| Formula | Symmetry | System | Functional | Result |
|---|---|---|---|---|
| Ge2SeS | P21/m | interstitial Si | the study of a defect in DD-RSH-CAM (on r2SCAN+rVV10's structures) | depth of the defect donor level below the conduction band edge (DD-RSH-CAM functional) 0.83 eV; DD-RSH-CAM acceptor ionisation energy of the defect, measured from the valence band edge 0.67 eV; DD-RSH-CAM depth of the defect's deepest level from the nearer band edge 0.73 eV |
| MgAl2Se4 | R-3m | point defect V_Al | the study of a defect in DD-RSH-CAM (with r2SCAN+rVV10's lattice and size correction) | depth of the defect donor level below the conduction band edge (DD-RSH-CAM functional) 1.84 eV; DD-RSH-CAM acceptor ionisation energy of the defect, measured from the valence band edge 1.13 eV; DD-RSH-CAM depth of the defect's deepest level from the nearer band edge 1.13 eV |
| LiBaAgGeS4 | P-421m | point defect V_S | the study of a defect in DD-RSH-CAM (with r2SCAN+rVV10's lattice and size correction) | depth of the defect donor level below the conduction band edge (DD-RSH-CAM functional) 2.46 eV; DD-RSH-CAM acceptor ionisation energy of the defect, measured from the valence band edge 3.36 eV; DD-RSH-CAM energy separation between the deepest anion vacancy level and the nearer band edge 1.11 eV |
| ordered Ge0.125Si0.875 | P-43m | point defect Rh_i | the study of a defect in DD-RSH-CAM (with r2SCAN's lattice and size correction) | depth of the defect donor level below the conduction band edge (DD-RSH-CAM functional) 0.68 eV; DD-RSH-CAM acceptor ionisation energy of the defect, measured from the valence band edge 0.65 eV; DD-RSH-CAM depth of the defect's deepest level from the nearer band edge 0.30 eV |